Computed values

We ran PET-OMat-S (machine-learned potential) on GeSi3 [Fmm2] and found that its cell volume (16 atoms) is 357.1 Å³.